Calculated properties

NiRh2S2 (Ibam) by r²SCAN → plasmonic FOM (−Re ε/Im ε) at 633 nm 0.12, opaque-surface solar absorptance α_sol 39 %, light transmittance τv of a 10 nm layer 16 %, bandwidth of hyperbolic dispersion 0.00 eV, average interband ε₂ between 800 and 2500 nm 45